First-principles data

When triclinic C10H6Br2AuI4N2 in P-1, triclinic is calculated with rVV10, the conventional cell volume (25 atoms) is 449.3 Å³.